DFT results

Calculations on RhGa2Si2 (C2/m, no. 12) with r²SCAN yield a net moment of 0.00 μB per formula unit.
Calculations on LaThPbSb (P4/mmm, no. 123) with r²SCAN yield a net moment of 0.00 μB per formula unit.
Calculations on RbYH4 (R-3m, no. 166) with r²SCAN yield a net moment of 0.00 μB per formula unit.
Calculations on TiNbNi2 (P4/mmm, no. 123) with r²SCAN yield a net moment of 0.00 μB per formula unit.
Calculations on Ca16Al24Cr3TaO64 (I-4, no. 82) with r²SCAN yield a net moment of 0.96 μB per formula unit.
With r²SCAN, we obtain for CeMo2Si2C (P4/mmm, no. 123) a net moment of 0.00 μB per formula unit.
With r²SCAN, we obtain for ScMo2C3 (P6_3/mmc, no. 194) a net moment of 0.00 μB per formula unit.
With LDA, we obtain for CaFe2Al3 (P4/mmm, no. 123) (remark: another spin order may be lower) a net moment of 2.55 μB per formula unit.
With MS-B86bl, we obtain for MnNi5 (Cmmm, no. 65) a net moment of 6.83 μB per formula unit.
Calculations on NiGaTe2 (P-6m2, no. 187) with r2SCAN+rVV10 (remark: the magnetic order is undecided) yield a net moment of 0.38 μB per formula unit.
With r2SCANh, we obtain for Pb4SnTeS4 (R3m, no. 160) a net moment of 0.00 μB per formula unit.
Calculations on Fe3Au5 (P2/m, no. 10) with PBEsol (remark: not the ground state) yield a net moment of 0.00 μB per formula unit.
Calculations on Sr2CuUO6 (P2/m, no. 10) with r2SCAN+U yield a net moment of 0.00 μB per formula unit.
Calculations on AgHgSI (Pmma) with r2SCAN+D4 yield a net moment of 0.00 μB per formula unit.
With r2SCAN+rVV10, we obtain for NaMgBi (P-62m, no. 189) a net moment of 0.00 μB per formula unit.
Calculations on LiLuCl4 (P2/c, no. 13) with r2SCAN+D4 yield a net moment of 0.00 μB per formula unit.
Calculations on BaYAuSe3 (Cmcm, no. 63) with HSE06 yield a net moment of 0.00 μB per formula unit.
With r2SCAN+rVV10, we obtain for LaVS4 (P-1, no. 2) (remark: the magnetic order is undecided) a net moment of 0.98 μB per formula unit.
Calculations on Tl2SnF6 (P-3m1, no. 164) with r²SCAN yield a net moment of 0.00 μB per formula unit.
With r²SCAN, we obtain for 2H-PbI2 a net moment of 0.00 μB per formula unit.
With r²SCAN, we obtain for La8Ge5S (I-4, no. 82) a net moment of 1.67 μB per formula unit.
With HSE06, we obtain for Yb2Ni12P7 (P-6) a net moment of 2.07 μB per formula unit.
Calculations on Ag3VSe4 (Imm2, no. 44) with vdW-DF-cx yield a net moment of 0.47 μB per formula unit.
Calculations on Cd2TcBr8 (C2/m, no. 12) with r2SCAN+rVV10 yield a net moment of 0.00 μB per formula unit.